Computed values

hybrid DFT (HSE06) gives triclinic CaGe2O5 a longest distance from Ca to its first shell of neighbours of 2.999 Å.